crystal & symmetry & case & theory & result & measured \\
\hline
Aurivillius-phase barium bismuth tantalate & I4/mmm, #139 & - & r2SCAN meta-GGA & calculated density 9.18 g/cm3; ΔE vs. competing phases 17 meV atom⁻¹; E$_{coh}$ 5.99 eV/atom & - \\
cubic N$_{4}$NbTi$_{3}$ & Pm$\bar{3}$m, #221 & - & GFN1-xTB (tight binding) & lowest zone-center optical phonon frequency (negative if imaginary) 151.9 1/cm & - \\
Li19Nb3Rh2Te5 & P4mm & - & r2SCAN meta-GGA & lowest optical phonon frequency at Γ 11 1/cm; maximum phonon frequency ω$_{max}$ at the Gamma point (no NAC) 402 1/cm & - \\
orthorhombic Li$_{2}$TiO$_{3}$ (lithium metatitanate) & Immm, #71 & - & r2SCAN meta-GGA & calculated density 3.56 g/cm3; ΔE vs. competing phases 19 meV atom⁻¹; E$_{coh}$ 5.58 eV/atom & Li2TiO3 (C2/c): density 3.43 g/cm³ \\
YBO3 & R-3c & temperature: 300 & Boltzmann equation in PET-MAD, on a structure that the potential relaxed and DFT didn't & wave-like tunneling fraction of κ$_{L}$ at 300 K from the Boltzmann transport equation with a machine learning potential 5 %; Γ$_{4ph}$/Γ$_{total}$ of heat-carrying modes (300 K, BTE, ML potential) 7 %; phonon mean-free-path at a normalised accumulated thermal conductivity of 0.5 at 300 K (Peierls–Boltzmann equation, ML interatomic potential) 15.0 nm & - \\
orthorhombic BiCsSn & Imm2, #44 & - & HSE06 hybrid DFT & calculated E$_{g}$ 0.94 eV & - \\
SrGa3 & Cmcm & - & r²SCAN+rVV10 & volume per atom 22.2 Å3/atom & - \\
trigonal AgScTe$_{6}$Ti$_{2}$ & P$\bar{3}$1m, #162 & - & DFT (PBEsol) & αK_T (PBEsol, 300 K) 2.24 MPa/K & - \\
SrCu2Te2 & Pnma & - & r2SCAN meta-GGA & calculated density 6.34 g/cm3; E$_{coh}$ 3.62 eV/atom & - \\
CsCl-type CuPd & - & +2.4% biaxial strain in the (001) plane & SevenNet-0 (machine-learned potential) & lowest zone-center optical phonon frequency (negative if imaginary) 185.2 1/cm & - \\
tetragonal BaGa$_{2}$Rh$_{2}$ & I4/mmm, #139 & - & r2SCAN meta-GGA & calculated density 7.71 g/cm3; E$_{coh}$ 4.43 eV/atom; total density of states (TDOS) at E$_{F}$ 0.303 per eV per atom & - \\
rhombohedral PtTe$_{2}$Y$_{2}$ & R$\bar{3}$m, #166 & - & DFT (PBE) & calculated density 6.36 g/cm3; ΔE vs. competing phases 305 meV atom⁻¹; E$_{coh}$ 4.80 eV/atom; total density of states (TDOS) at E$_{F}$ 0.10 per eV per atom & - \\
(110) tetragonal PbSnTe$_{2}$ surface & P4/mmm, #123 & 19.4 Å film & PW91 & calculated smallest valence-to-conduction band gap at the same k-point 0.676 eV & - \\
K2Ni3Te4 & R-3m & - & r2SCAN meta-GGA & calculated density 4.73 g/cm3; ΔE vs. competing phases 32 meV atom⁻¹; E$_{coh}$ 3.26 eV/atom & - \\
cubic CuLi$_{2}$Sb & F$\bar{4}$3m, #216 & -1% uniaxial strain along [111] & DFT (PBEsol) & volume per atom 15.2 Å3/atom & - \\
hexagonal ordered W$_{0.5}$Mo$_{0.5}$N & P$\bar{6}$m2, #187 & - & r2SCAN meta-GGA & resistivity–mean free path product in the basal plane 6.045 10⁻¹⁶ Ω m²; ρ × λ parallel to the c axis 4.875 10⁻¹⁶ Ω m² & - \\
tetragonal Ge$_{2}$TiW & P4mm, #99 & - & DFT (PBEsol) & lowest zone-center optical phonon frequency (negative if imaginary) 125.2 1/cm; phonon-limited basal-plane resistivity at 300 K 13.58 uOhm cm; e-ph resistivity at 300 K (I ∥ c) 47.58 uOhm cm; λ 0.468; average distance an electron travels between collisions at 300 K 7.013 nm & - \\
rhombohedral BeTiO$_{3}$ (beryllium titanate) & R$\bar{3}$c, #167 & - & HSE06 hybrid DFT & calculated E$_{g}$ 4.09 eV & - \\
Na2CuF4 & P21/c & - & constrained RPA (on PBEsol's bands without spin) & cRPA Hubbard U for the frontier d bands 4.5 eV; cRPA U/W ratio of the frontier d bands 20.42; ion-to-ion electron-transfer cost over the orbitals' spread due to hopping 27.36 & - \\
PuP & Fm-3m & - & r2SCAN meta-GGA & calculated density 9.74 g/cm3; ΔE vs. competing phases -183 meV atom⁻¹; E$_{coh}$ 4.80 eV/atom & density 9.85 g/cm³ (fcc) \\
SBr4 & Pmmn & - & r²SCAN+rVV10 & formation energy per atom 0.02 eV/atom & - \\
wurtzite indium(III) nitride & - & at 5 GPa & PBEsol on HSE06 bands with spin–orbit coupling & electron mobility averaged over all directions at 300 K 3690 cm2/V·s; μ$_{n}$ (⊥ c, T = 300 K) 3988 cm2/V·s; electron mobility along the c axis at 300 K 3094 cm2/V·s; one-third of the trace of the hole mobility tensor at 300 K 51.99 cm2/V·s; basal-plane hole mobility at 300 K 58.73 cm2/V·s; c-axis hole mobility at 300 K 38.52 cm2/V·s & InN (P63mc) at ambient pressure: electron mobility 3100 cm²/(V s) (300 K); InN (wurtzite, P63mc) at ambient pressure: electron mobility 3200 cm²/(V s), hole mobility 30 cm²/(V s) (300 K) \\
trigonal GaN$_{2}$Y & P3m1, #156 & on the lattice of InGaN2 & DFT (PBEsol) & CBM effective mass 0.18 m_e & - \\
CsLi5S3 & Pnnm & - & r2SCAN meta-GGA & calculated density 2.40 g/cm3; ΔE vs. competing phases 47 meV atom⁻¹; E$_{coh}$ 3.36 eV/atom & - \\
orthorhombic Ca$_{2}$FeMnO$_{5}$ & Ima2, #46 & - & r²SCAN+U & formation energy per atom -2.54 eV/atom & - \\
cubic ClH$_{3}$Li$_{4}$ & Pm$\bar{3}$m, #221 & - & DFT (PBEsol) & G$_{Hill}$ 30.60 GPa; E$_{Hill}$ 71.10 GPa; highest Γ-point phonon frequency of the simulation cell 768.6 1/cm; Voigt-Reuss-Hill Poisson ratio ν$_{VRH}$ 0.162; longitudinal sound speed in the polycrystalline material 7.863 km/s; transverse sound velocity v$_{t}$ of the polycrystalline aggregate 4.995 km/s & - \\
rhombohedral RbSmTe$_{2}$ & R$\bar{3}$m, #166 & - & the free ion's multiplets & effective magnetic moment of the free f ion at 300 K 1.6 μ_B & - \\
trigonal Ga$_{2}$Na$_{2}$O$_{7}$Sb$_{2}$ & P$\bar{3}$, #147 & - & DFT (PBE) & calculated density 4.20 g/cm3; ΔE vs. competing phases -3 meV atom⁻¹; E$_{coh}$ 4.31 eV/atom & - \\
orthorhombic CaI$_{4}$Sn & Pmma, #51 & - & mBJ & calculated TB-mBJ direct–fundamental bandgap difference ΔE$_{g}$ 0.08 eV & - \\
hexagonal As$_{2}$Dy$_{2}$Ni & P6$_{3}$/mmc, #194 & - & PBEsol, quasi-harmonic to first order & average linear thermal expansion coefficient from 300 to 1000 K calculated with PBEsol 8.1 ×10⁻⁶ K⁻¹; direction-averaged linear CTE at 300 K from PBEsol 7.7 ×10⁻⁶ K⁻¹; average Grüneisen parameter at 300 K (PBEsol) 1.18; isochoric thermal pressure coefficient at 300 K calculated with the PBEsol functional 2.37 MPa/K & - \\
CaY2Te4 & P2/m & - & r²SCAN+rVV10 & dimensionless Fröhlich parameter α (electrons) 1.07; Fröhlich polaron binding energy for electrons 26.3 meV; dimensionless Fröhlich parameter α (holes) 1.08; E$_{b}$ of the large hole polaron 26.4 meV; average energy of the polar LO modes 24 meV; ε$_{static}$ (polaron model input) 14.5 & - \\
monoclinic CaCO$_{3}$ (calcium carbonate) & P2$_{1}$, #4 & - & r2SCAN meta-GGA & net spin moment 0.00 μB per atom & - \\